Calculations on the Y(0001)–TiSi-terminated Ti5Si3(10−11) (Mn5Si3 structure) interface with r²SCAN+rVV10 yield an ideal work of separation (W_sep) of 2.97 J/m^2, a min(W_sep, 2γ_metal) of 2.42 J/m^2, a θc of 0 ° and an interlayer distance at the interface of 1.81 Å.
With r²SCAN+rVV10, we obtain for LuPo [Fm-3m] a NN Lu–Po separation of 3.09 Å.
With r²SCAN+U, we obtain for ramsdellite MnO2 a root-mean-square displacement of Mn along one axis at 298 K of 0.053 Å and a root-mean-square displacement of O along one axis at 298 K of 0.067 Å.
With HSE06, we obtain for tetragonal K2SnCl6 [P4/mnc] a theoretical lowest direct bandgap of 4.02 eV, a theoretical Eg^SOC of 4.00 eV and a theoretical minimum direct band gap with spin-orbit coupling of 4.00 eV.
With r²SCAN+U, we obtain for MgInCrO4 [P4122] a F_vib(50 K) of 72 meV per atom, a F_vib(100 K) of 71 meV per atom, a F_vib(200 K) of 64 meV per atom, a F_vib(298 K) of 51 meV per atom, a F_vib(600 K) of -25 meV per atom and a F_vib(1000 K) of -181 meV per atom.
With r2SCAN, we obtain for Ca5LaIn3 [P63/mcm] a product of resistivity and electron mean free path along the least favourable axis of 46.1 ×10⁻¹⁶ Ω m² and a spin polarization of the current of -30 %.
With r²SCAN+rVV10, we obtain for Ag2HgSnTe2Se2 [Fmm2] an atomic volume of 30.4 Å3/atom.
Calculations on CaCu5P2 [Immm] with r2SCAN yield a real permittivity ε′ at 633 nm of 2.8 and an absorptive part ε2 of the complex permittivity for 633 nm light of 6.3.
Calculations on Zr3Pd [Pm-3n] with r2SCAN yield a Zr 4d partial density of states at the Fermi level per eV per Zr atom of 1.39 and a Pd 4d partial density of states at the Fermi level per eV per Pd atom of 0.22.
Calculations on Li2CoW2O8 [P-1] with r²SCAN+U yield a C45 of 1.6 GPa, a C46 of 7.8 GPa and a C56 of -12.9 GPa.
With r2SCAN, we obtain for BeCu2SnTe4 [I-4] a softest optical mode frequency at q = 0 (negative if unstable) of 59.70 cm^-1.
With r²SCAN+rVV10 with HSE06 band edges, we obtain for R-3m Sr2NI(0001) with a P63/mmc MoS2(0001) overlayer a hole barrier from MoS2 into Sr2NI of 0.57 eV and an electron barrier from Sr2NI into MoS2 of -0.78 eV.
With r2SCAN, we obtain for Cr2TaMoC4 [P2/m] a theoretical Eg of 0.00 eV.
Calculations on PdS2 on GaSe with r²SCAN+rVV10 yield an interlayer binding energy of 13.72 meV/Å^2, a van der Waals gap of 3.365 Å and an interface dipole Δ of 0.013 eV.
Calculations on La2MgNi2 [P4/mbm] with r2SCAN yield a reflectance at a wavelength of 450 nm of 59 %, a reflectance at a wavelength of 550 nm of 59 %, a reflectance at a wavelength of 633 nm of 59 % and a reflectance at a wavelength of 650 nm of 60 %.
Calculations on ordered SrMg0.5Zn0.5 [P4/mmm] (+3.38% shear strain between [100] and [001]) with PBEsol yield a softest optical mode frequency at q = 0 (negative if unstable) of 79.08 cm^-1.